Simulation summary

- Hf2N2Se (No. 194): r2SCAN shifted to the HSE06 gap refractive index at long wavelengths 2.82, electronic permittivity 7.98, refractive index at 589 nm 2.98, birefringence at long wavelengths 0.107, birefringence at 589 nm 0.122, onset of direct absorption at 1 per μm 3.56 eV
- WMo3Se8 (No. 187): r2SCAN shifted to the HSE06 gap+SOC refractive index at long wavelengths 3.56, electronic permittivity 12.7, refractive index at 589 nm 4.35, birefringence at long wavelengths 0.744, birefringence at 589 nm 1.389, onset of direct absorption at 1 per μm 1.70 eV
- CaV2O6 (C2/c): r2SCAN shifted to the HSE06 gap refractive index at long wavelengths 1.90, electronic permittivity 3.62, refractive index at 589 nm 1.96, birefringence at long wavelengths 0.086, birefringence at 589 nm 0.087, Abbe number 22
- Gd2SeCl4 (No. 15): r2SCAN shifted to the HSE06 gap refractive index at long wavelengths 2.03, electronic permittivity 4.12, refractive index at 589 nm 2.08, birefringence at long wavelengths 0.073, birefringence at 589 nm 0.085, Abbe number 27